First-principles data

NaTlTeF6 in P-31c; DFT-r2SCAN; E_hull: 94 meV per atom; atomisation energy per atom: 3.48 eV per atom; density ρ: 4.44 g/cc; ΔH_f (incl. SOC): -2.258 eV per atom